We ran Ziman's formula (on r2SCAN's electron-phonon coupling, with PBEsol's spin-orbit correction) on Cu2GeTe2Se (Imm2, #44) and found that its phonon-limited TCR at 300 K (r2SCAN, including any SOC correction) is 0.351 % per K.